Computed values

| formula | symmetry | case | functional | remark | result |
|---|---|---|---|---|---|
| Cd0.375Mg0.625Se–GaAs0.125P0.0625Sb0.8125 heterointerface, strained to Cd0.375Mg0.625Se (110) | - | - | HSE06 with spin–orbit coupling | - | VBO (Cd0.375Mg0.625Se − GaAs0.125P0.0625Sb0.8125) -1.997 eV; calculated energy gap of Cd0.375Mg0.625Se 2.579 eV; calculated energy gap of GaAs0.125P0.0625Sb0.8125 0.607 eV |
| Ga4B2As3Sb3 | P3m1 | +1.5% biaxial strain parallel to (0001) | PBEsol+D3(BJ) | - | volume 22.3 Å^3/atom |
| C18H16BrNO2 | P-1 | - | r²SCAN+rVV10 | - | conduction-band effective mass along a 1.7 m_0; electron effective mass along a direction 5° from [01−1] 17 m_0 |
| Heusler Pd2HfAl | Fm-3m | - | MS2 | - | volume 16.0 Å^3/atom |
| WSi3O8 | Immm | - | r²SCAN+D3(BJ)-ATM | - | enthalpy of formation -2.50 eV per atom |
| ThAl4C4 | I4/m | electron transport | r²SCAN with spin–orbit coupling | The undoped crystal's own electrons and holes change the coefficient by 10 μV/K or more up to 10¹⁹ per cm³ at 300 K, up to 10²⁰ at 600 K and up to 10²⁰ at 900 K, and the second set's often at heavier doping and lower temperature too. Those values hang on the gap, and on giving electrons and holes the same relaxation time. r2SCAN usually makes a gap too narrow. HSE06 gives these bands a gap of 0.35 eV | maximum S²σ/τ at room temperature 12 ×10¹⁰ W/(m K² s); maximum S²σ/τ at 600 K 23 ×10¹⁰ W/(m K² s); maximum S²σ/τ at 900 K 31 ×10¹⁰ W/(m K² s) |
| AgTe3 | Im-3m | - | r²SCAN+rVV10 | - | shortest Ag–Te distance 3.04 Å |
| wurtzite ZnO | P63mc | Cl on O's site next to S on O's site | HSE06 | the host may rearrange around S_O(+2) | pair binding energy (positive if bound) for p-type limit, E_F = E_v -0.21 eV |